{"formula": "CuNaS3Sn", "sg": "P2_1/m, #11", "xc": "r²SCAN shifted to the HSE06 gap", "refractive index n at 26° from [100] (λ = 589 nm)": 2.42, "refractive index for 589 nm light polarised parallel to the b-axis": 2.78, "refractive index n for 589 nm light polarised at 44° to the c axis": 4.00}
{"formula": "La6Mg23Sb", "sg": "Fm-3m", "case": "neutral Sb vacancy, Sb-rich", "xc": "DFT (r2SCAN)", "formation energy without structural relaxation [eV]": 3.67}
{"formula": "ordered Mg0.5Cd0.5Se0.5Te0.5", "sg": "R3m, #160", "xc": "DFT (PBEsol)", "remark": "doubtful", "mean electronic dielectric constant ε∞": 6.685, "n∞ (orientational average)": 2.586}
{"formula": "B4DyMo", "sg": "Pbam, #55", "case": "n-type carriers", "xc": "r²SCAN + SOC", "remark": "The undoped crystal's own electrons and holes change the coefficient by 10 μV/K or more up to 10¹⁸ per cm³ at 300 K, up to 10²⁰ at 600 K and up to 10²⁰ at 900 K, and the second set's often at heavier doping and lower temperature too. Those values hang on the gap, and on giving electrons and holes the same relaxation time. r2SCAN usually makes a gap too narrow. In the DFT code and without spin-orbit coupling, HSE06 gives these bands a gap of 0.49 eV", "Seebeck coefficient (1e+18 cm⁻³ doping, 600 K) [uV/K]": -9, "Seebeck coefficient (1e+19 cm⁻³ doping, 600 K) [uV/K]": -161, "Seebeck coefficient (1e+20 cm⁻³ doping, 600 K) [uV/K]": -290, "Seebeck coefficient (1e+21 cm⁻³ doping, 600 K) [uV/K]": -128}
{"formula": "F11Nb2Sr", "sg": "Ibam, #72", "xc": "DFT (r2SCAN)", "principal EFG component Vzz at the Sr site [×10²¹ V/m²]": -1.72, "EFG asymmetry (Sr)": 0.42, "Sr NQCC (absolute value) [MHz]": 12.7, "highest nuclear quadrupole resonance frequency of strontium [MHz]": 2.09, "principal EFG component Vzz at the Nb site [×10²¹ V/m²]": -8.54, "EFG asymmetry (Nb)": 0.92}
{"formula": "O4PtSe", "sg": "I-4, #82", "xc": "DFT (PBEsol)", "lowest zone-centre optic mode frequency (negative when imaginary) [cm^-1]": 168.5}
{"formula": "Co5P2Pa", "sg": "Immm, #71", "xc": "DFT (r2SCAN)", "density of states at the Fermi level [per eV per atom]": 0.48}
{"formula": "BiCuNiS3", "sg": "P212121", "xc": "DFT (r2SCAN)", "√⟨u_a²⟩ of Bi at 298 K [Å]": 0.102, "Bi rms displacement from equilibrium along b, ⟨u_b²⟩^(1/2), at 298 K [Å]": 0.115, "root-mean-square displacement of bismuth along the c axis at 298 K [Å]": 0.113, "√⟨u_a²⟩ of Cu at 298 K [Å]": 0.123, "Cu rms displacement from equilibrium along b, ⟨u_b²⟩^(1/2), at 298 K [Å]": 0.119, "root-mean-square displacement of copper along the c axis at 298 K [Å]": 0.113}
{"formula": "ordered PbSb0.25P0.75(0001) surface", "sg": "P-3, #147", "xc": "r²SCAN+rVV10", "surface energy σ [J/m2]": 0.18}
{"formula": "ScSe2Y", "sg": "R3m, #160", "xc": "DFT (r2SCAN)", "hyperbolic bandwidth [eV]": 0.00, "chroma in the L*a*b* color space": 35, "perceptual lightness L*": 66, "colour coordinate a*": 11, "b* component in CIE L*a*b* color space": 34, "smallest principal plasma frequency ħω_p [eV]": 1.49}
{"formula": "CeCsO8Se2", "sg": "P-3, #147", "xc": "DFT (r2SCAN)", "ΔE_hull [meV atom⁻¹]": 28, "E_coh [eV atom⁻¹]": 4.37, "ρ_calc [g/cm3]": 3.82}
{"formula": "Li3O4Ta(001) surface", "sg": "P2/c, #13", "case": "terminated by Li3O4Ta over Li3O4Ta", "xc": "DFT (r2SCAN)", "occupied surface-state energy relative to the VBM [eV]": 0.44, "tensile surface stress τ averaged over in-plane directions [N/m]": 2.0}
{"formula": "H6IrPbTl", "sg": "P3m1, #156", "xc": "DFT (r2SCAN)", "electron density-of-states effective mass [mₑ]": 3.2, "effective density of states at the conduction band edge at 300 K [cm^-3]": 1.5e+20, "energy of the next conduction band above the lowest one [eV]": 0.83, "valence-band hole effective mass [mₑ]": 2.2, "hole DOS effective mass [mₑ]": 11, "effective density of states in the valence band at 300 K [cm^-3]": 8.5e+20}
{"formula": "AlIn2S2Se2", "sg": "C2/m, #12", "xc": "DFT (PBEsol)", "calculated band gap Eg [eV]": 0.00}
{"formula": "Hf2NZr", "sg": "Pnna, #52", "xc": "DFT (r2SCAN)", "mean Bader atomic volume of hafnium [Å3]": 20.3, "mean Bader atomic volume of zirconium [Å3]": 18.4, "mean Bader atomic volume of nitrogen [Å3]": 11.8}
{"formula": "Bi2Ni2O5", "sg": "P-1, #2", "xc": "r²SCAN+U+rVV10", "calculated minimum direct band gap [eV]": 1.65}
{"formula": "Fe2InCl8", "sg": "Cm", "xc": "r²SCAN+U+rVV10", "ΔE_hull [meV atom⁻¹]": 109, "ρ_calc [g/cm3]": 2.93}
{"formula": "AgAuCaPd", "sg": "I-4m2, #119", "xc": "DFT (r2SCAN)", "mean atomic volume [A^3/atom]": 18.7}
{"formula": "Hf2PdSb3", "sg": "P-4m2", "case": "(001) surface", "xc": "DFT (PBEsol)", "E_vac − EF [eV]": 4.74}
{"formula": "NiSc2Zn", "sg": "P4/mmm, #123", "xc": "DFT (PBEsol)", "mean atomic volume [A^3/atom]": 16.6}
{"formula": "C16H12O2S2", "sg": "P2_1/c, #14", "xc": "r²SCAN+rVV10", "splitting of the top two valence bands [eV]": 0.00}
{"formula": "H2LiO2P", "sg": "C2/m, #12", "case": "valence-band holes", "xc": "HSE06 + SOC", "Seebeck coefficient (1e+18 cm⁻³ doping, 600 K) [uV/K]": 792, "Seebeck coefficient (1e+19 cm⁻³ doping, 600 K) [uV/K]": 594, "Seebeck coefficient (1e+20 cm⁻³ doping, 600 K) [uV/K]": 396, "Seebeck coefficient (1e+21 cm⁻³ doping, 600 K) [uV/K]": 200}
{"formula": "AlFe2Sc8", "sg": "C2/m, #12", "xc": "DFT (r2SCAN)", "principal EFG component Vzz at the Fe site [×10²¹ V/m²]": 2.82, "EFG asymmetry (Fe)": 0.35, "principal EFG component Vzz at the Al site [×10²¹ V/m²]": 1.31, "EFG asymmetry (Al)": 0.30, "Al NQCC (absolute value) [MHz]": 4.65, "highest nuclear quadrupole resonance frequency of aluminum [MHz]": 1.37}
{"formula": "calcite BLuO3", "case": "T = 600 K", "xc": "DFT (r2SCAN)", "κL along a in a single 100 nm grain [W/mK]": 3.3, "lattice contribution to the thermal conductivity along b within one grain of size 100 nm [W/mK]": 3.3, "lattice thermal conductivity along the c axis within a single 100 nm grain [W/mK]": 2.9}
{"formula": "AmCMo2Si2", "sg": "P4/mmm, #123", "xc": "DFT (r2SCAN)", "absolute local spin moment on Am including SOC [μB]": 5.74, "total spin moment (SOC included) [μB per formula unit]": 5.92}
{"formula": "HfO9V3", "sg": "Cc, #9", "xc": "r²SCAN+U", "bulk modulus [GPa]": 37}
{"formula": "BiNaNiO4", "sg": "Imma, #74", "xc": "r²SCAN+U", "electron density-of-states effective mass [mₑ]": 0.53, "effective density of states at the conduction band edge at 300 K [cm^-3]": 9.6e+18, "ΔE to next CB (same spin) [eV]": 1.04, "valence-band hole effective mass [mₑ]": 2.4, "hole DOS effective mass [mₑ]": 7.7, "effective density of states in the valence band at 300 K [cm^-3]": 5.3e+20}
{"formula": "tetragonal perovskite O3SnTi(100) surface", "case": "terminated by TiO2 over SnO, from the bulk band edges", "xc": "hybrid DFT (HSE06)", "surface electron affinity [eV]": 2.32}
{"formula": "AgGaS5Zn3", "sg": "P1, #1", "case": "Si_Ga defect, lattice site 1a (0.51 0.73 0.2), growth environment most favourable for its incorporation", "xc": "r²SCAN with HSE06 band edges", "energy of defect formation with the Fermi level at the gap centre [eV]": 0.47}
{"formula": "I4/mcm Ta2Ni(101) on Fm-3m HoS(100)", "xc": "r²SCAN+rVV10", "W_sep [J/m2]": 2.52, "shortest film–substrate distance [Å]": 2.50, "ΔΦ (film relative to the substrate) [eV]": 2.05}
{"formula": "silicon(100) deposited on SrGa4O7(110)", "xc": "r²SCAN+rVV10", "W_sep [J/m2]": 2.23, "shortest film–substrate distance [Å]": 1.70, "interface dipole [eV]": 1.37}
{"formula": "Sn3Ti5", "sg": "P6_3/mcm, #193", "xc": "Ziman's formula (on r²SCAN's electron-phonon coupling, with PBEsol's spin-orbit correction)", "d ln ρe-ph/dT at T = 300 K (r2SCAN, SOC-corrected where applicable) [% per K]": 0.361}